Simulation summary

With MGGAC, we obtain for rhombohedral Ce2 H4 Se1 (R-3m) (remark: another spin order may be lower) a net magnetic moment of 2.00 μB/formula unit.
Calculations on hexagonal Bi1 Mn1 (P6$_{3}$/mmc) with revTPSS yield a net magnetic moment of 3.50 μB/formula unit.
With r²SCAN, we obtain for hexagonal B48 Li8 Na3 Ti19 W1 (P6/mmm) a net magnetic moment of 0.00 μB/formula unit.
Calculations on triclinic As2 Ca3 La2 O12 Sr1 (P1) with r2SCANh yield a net magnetic moment of 0.00 μB/formula unit.
With r2SCAN+rVV10, we obtain for orthorhombic Hg1 Mg1 Sb4 (F222) a net magnetic moment of 0.00 μB/formula unit.
Calculations on trigonal La2 O2 Se1 (P-3m1) with HSE yield a net magnetic moment of 0.00 μB/formula unit.
With r²SCAN, we obtain for La3Co4Ge4 (C2/m) a net magnetic moment of 0.00 μB/formula unit.
Calculations on monoclinic Cl2 Mg2 Ni1 O6 Se2 (C2/m) with r2SCAN+U yield a net magnetic moment of 0.00 μB/formula unit.
Calculations on orthorhombic Al1 Ca2 Cr1 O5 (Ima2) with r2SCAN+U yield a net magnetic moment of 0.00 μB/formula unit.
Calculations on monoclinic Br6 Ge1 Mn2 (C2/m) with vdW-DF-C09 (remark: another spin order may be lower) yield a net magnetic moment of 10.00 μB/formula unit.
Calculations on monoclinic Mg4 O32 Pb1 Sn3 Te2 Zn14 (C2) with r²SCAN yield a net magnetic moment of 0.00 μB/formula unit.
With r²SCAN, we obtain for orthorhombic Ba1 O3 Te1 (Pnma) a net magnetic moment of 0.00 μB/formula unit.
Calculations on K2PtBr6 (P21/c) with GGA-PBE yield a net magnetic moment of 0.00 μB/formula unit.
Calculations on triclinic Ba3 C2 N8 O7 Si6 (P1) with PBE0 yield a net magnetic moment of 0.00 μB/formula unit.
With r2SCAN+rVV10, we obtain for monoclinic Co1 Mn1 N3 P1 (Cm) a net magnetic moment of 0.00 μB/formula unit.
With r²SCAN, we obtain for Cu4HfO4 (P2/c) a net magnetic moment of 0.00 μB/formula unit.